| Crystal | Space group | Method | Mean free-carrier plasma frequency ωpl [eV] |
|---|---|---|---|
| intermetallic TiFeCo | Imma | r2SCAN, from the Fermi surface | 3.68 |